At the r²SCAN+U level, Mn(SeO3)2 (P21/c) shows an ω_max of 829 cm-1, a phonon band centre of 401 cm-1, a Debye temperature ΘD based on the mean phonon frequency ⟨ω⟩ of 768 K, a largest frequency gap in the phonon band structure of 56 cm-1, an energy of zero-point lattice vibrations of 74.5 meV atom⁻¹ and a specific heat capacity at constant volume cV (T = 298 K) of 0.524 J/g·K. At the r²SCAN+rVV10 level, C₇H₄AsF₇N₄S₃ (P-1) shows an E_hull of 282 meV atom⁻¹, a cohesive energy of the solid of 4.49 eV atom⁻¹ and a D_calc of 2.30 g cm⁻³. At the HSE06 level, SnAu₄La (P6/mmm) (remark: doubtful: the k-mesh, or the interpolation on it, may be too coarse) shows a mean density of states in a window of roughly ±0.2 eV centred on EF of 0.399 states/eV per atom. At the r²SCAN level, ZnAu₂ (I4/mmm) shows a zinc electric field gradient (Vzz) of -0.45 ×10²¹ V/m², an EFG asymmetry parameter η at the Zn site of 0.00, a Zn quadrupolar coupling constant CQ (absolute value) of 1.33 MHz and a highest NQR transition frequency for Zn of 0.399 MHz. At the r²SCAN level, FePd2 (Immm) shows a closest Fe–Pd contact distance of 2.64 Å. According to a fit to the RPA's screening (on r²SCAN's bands), BiBO3 (P213) has a screening parameter μ of 1.31 Å⁻¹. At the r²SCAN level, InGa5 (Immm) shows a DOS at the Fermi level of 0.31 per eV per atom. According to v2-sregTM, CuTi (P2₁/m) (at the lattice parameters of TiPt) has a calculated band-gap energy of 0.00 eV.